DFT results

We ran r²SCAN+DMFT at 600 K with no U on the anions on NbMoO4 (P-421m, tetragonal) and found that its photon energy at which an insulator's absorption reaches 5 per μm by DMFT is 1.1 eV, its solar absorptance of a 200 nm film by DMFT is 81 %, its absorption coefficient at 633 nm by DMFT is 16.8 per μm and its reflectance at 633 nm by DMFT is 23 %.